DFT results

compound	symmetry	method	Sommerfeld coefficient γ [mJ/(mol K²)]
LaPd2Ga3	P6/mmm	PBEsol with the coupling to phonons	8.60
LiMg₆Ga intermetallic	Amm2, No. 38	PBEsol with the coupling to phonons	8.92
titanium aluminide	Cmcm, No. 63	PBEsol with the coupling to phonons	5.60
Zr₆MoBi₂ intermetallic	P-62m, No. 189	PBEsol with the coupling to phonons	19.39
antiperovskite Ti₃TlC	-	PBEsol with the coupling to phonons	12.37
lithium palladium copper hydride (LiPd₂CuH)	P4/mmm, No. 123	PBEsol with the coupling to phonons	4.33
NaCaAu4	F-43m	PBEsol with the coupling to phonons	5.84
lithium palladium hydride (LiPd₂H₂)	I4/mmm, No. 139	PBEsol with the coupling to phonons	3.13